DFT results

compound	symmetry	case	functional	remark	result
monoclinic AgMg$_{2}$InSe$_{4}$	Cm, no. 8	antisite Mg on the In sublattice	r2SCAN+rVV10 with HSE06 band edges	further charges may be stable	unpaired electron count at charge 0 1; unpaired electron count at charge -1 0.00
La3BO3N2	Pnma	C on O's site, site 4c at 0.4 0.25 0.42	r2SCAN with HSE06 band edges	-	unpaired electron count at charge +2 0.00; unpaired electron count at charge +1 1; unpaired electron count at charge 0 0.00; unpaired electron count at charge -1 1; unpaired electron count at charge -2 0.00
hexagonal YF$_{3}$	P6$_{3}$/m, no. 176	substitutional Mg impurity at the Y site	r2SCAN with HSE06 band edges	-	unpaired electron count at charge +2 1; unpaired electron count at charge +1 0.00; unpaired electron count at charge 0 1; unpaired electron count at charge -1 0.00
forsterite (Mg2SiO4)	Pnma	Li on Mg's site, site 4a at 0 0 0	r2SCAN with HSE06 band edges	further charges may be stable	unpaired electron count at charge 0 1; unpaired electron count at charge -1 0.00
InBr3	R-3	interstitial In	r2SCAN+rVV10 with HSE06 band edges	further charges may be stable	unpaired electron count at charge +3 0.00; unpaired electron count at charge +2 1; unpaired electron count at charge +1 0.00; unpaired electron count at charge -1 0.00
orthorhombic Ba$_{5}$Si$_{2}$N$_{6}$	P2$_{1}$2$_{1}$2$_{1}$, no. 19	N vacancy, site 4a at 0.16 0.74 0.71	r2SCAN with HSE06 band edges	further charges may be stable	unpaired electron count at charge +3 0.00; unpaired electron count at charge +2 1; unpaired electron count at charge +1 0.00
monoclinic La$_{2}$Ti$_{2}$SiO$_{9}$	C2/m, no. 12	substitutional Al impurity at the Ti site, site 4g at 0 0.24 0	r2SCAN with HSE06 band edges	-	unpaired electron count at charge +1 0.00; unpaired electron count at charge 0 1; unpaired electron count at charge -1 0.00
cubic GaAl$_{3}$As$_{4}$	P-43m, no. 215	substitutional Eu impurity at the Ga site	r2SCAN with HSE06 band edges	-	unpaired electron count at charge 0 6; unpaired electron count at charge -1 7
AlTaO4	I41md	O vacancy, site 8b at 0 0.2 0.25	r2SCAN with HSE06 band edges	further charges may be stable	unpaired electron count at charge +2 0.00; unpaired electron count at charge +1 1; unpaired electron count at charge 0 0.00
rhombohedral Ba$_{3}$(AsO$_{4}$)$_{2}$	R-3m, no. 166	substitutional W impurity at the As site	r2SCAN with HSE06 band edges	-	unpaired electron count at charge +1 0.00; unpaired electron count at charge 0 1; unpaired electron count at charge -1 0.00
monoclinic GaSe	C2/m, no. 12	Se vacancy, site 4i at 0.34 0 0.94	r2SCAN+rVV10 with HSE06 band edges	further charges may be stable	unpaired electron count at charge +2 0.00; unpaired electron count at charge 0 0.00; unpaired electron count at charge -1 1; unpaired electron count at charge -2 0.00
mullite-type Bi$_{2}$Al$_{4}$O$_{9}$	-	antisite Bi on the Al sublattice, site 4e at 0 0 0.26	r2SCAN with HSE06 band edges	further charges may be stable	unpaired electron count at charge +2 0.00; unpaired electron count at charge 0 0.00; unpaired electron count at charge -1 1; unpaired electron count at charge -2 0.00
orthorhombic MoO$_{3}$	Pna2$_{1}$, no. 33	substitutional N impurity at the O site, site 4a at 0.2 0.29 0.46	r2SCAN with HSE06 band edges	-	unpaired electron count at charge +3 0.00; unpaired electron count at charge +2 1; unpaired electron count at charge +1 0.00; unpaired electron count at charge -1 0.00
ZrTiO4	P2/c	Ti vacancy	r2SCAN with HSE06 band edges	-	unpaired electron count at charge +4 2; unpaired electron count at charge +2 0.00; unpaired electron count at charge +1 1; unpaired electron count at charge 0 0.00; unpaired electron count at charge -4 0.00
orthorhombic BaF$_{2}$	-	F vacancy, site 4c at 0.47 0.25 0.83	r2SCAN with HSE06 band edges	-	unpaired electron count at charge +1 0.00; unpaired electron count at charge 0 1; unpaired electron count at charge -1 0.00
CdZn4Te4S	Imm2	Cd vacancy	r2SCAN+rVV10 with HSE06 band edges	further charges may be stable	unpaired electron count at charge -1 1; unpaired electron count at charge -2 0.00
monoclinic Y$_{2}$O$_{2}$(O$_{2}$)	C2/m, no. 12	Y vacancy	r2SCAN with HSE06 band edges	further charges may be stable	unpaired electron count at charge -2 1; unpaired electron count at charge -3 0.00
rhombohedral BaGeF$_{6}$	R-3m, no. 166	substitutional Y impurity at the Ba site	r2SCAN with HSE06 band edges	-	unpaired electron count at charge +1 0.00; unpaired electron count at charge 0 1; unpaired electron count at charge -1 0.00
orthorhombic LaCuHf$_{2}$N$_{4}$	Cmcm, no. 63	Hf vacancy	r2SCAN with HSE06 band edges	-	unpaired electron count at charge -2 0.00; unpaired electron count at charge -3 1; unpaired electron count at charge -4 0.00
zinc-blende ZnTe	-	interstitial Mo atom	r2SCAN+rVV10 with HSE06 band edges	-	unpaired electron count at charge +3 3; unpaired electron count at charge +2 2; unpaired electron count at charge +1 1; unpaired electron count at charge 0 0.00
CdBeS2	Pna21	Li on Cd's site	r2SCAN with HSE06 band edges	further charges may be stable	unpaired electron count at charge 0 1; unpaired electron count at charge -1 0.00
Ba3Te2O9	P63/mmc	K on Ba's site, site 4f at 1/3 2/3 0.56	r2SCAN with HSE06 band edges	further charges may be stable	unpaired electron count at charge 0 1; unpaired electron count at charge -1 0.00
cubic K$_{4}$GeSe$_{4}$	P-43n, no. 218	Se vacancy, site 24i at 0.1 0.35 0.61	r2SCAN+rVV10 with HSE06 band edges	further charges may be stable	unpaired electron count at charge +2 0.00; unpaired electron count at charge +1 1; unpaired electron count at charge 0 0.00
rhombohedral La$_{6}$MoO$_{12}$	R-3, no. 148	Mo vacancy	r2SCAN with HSE06 band edges	-	unpaired electron count at charge +4 0.00; unpaired electron count at charge +2 2; unpaired electron count at charge +1 1; unpaired electron count at charge 0 2; unpaired electron count at charge -2 0.00; unpaired electron count at charge -3 1